SrIrGa in C2/m | r²SCAN | conventional cell volume (Z = 4) 274.0 Å³
Zr2Se3 in R-3 | PET-MAD-S 1.6 (machine-learned potential) | unit cell volume (hexagonal axes) 718.0 Å³ | number of atoms in the cell 30 | volume per atom 23.93 Å³
Ca₅Cu₂Sn in I4/mcm, No. 140 | r²SCAN | unit cell volume 911.0 Å³ | number of atoms in the cell 32
SrCaCo₂O₅ in P1, No. 1 | r²SCAN+U | unit cell volume (18 atoms) 226.3 Å³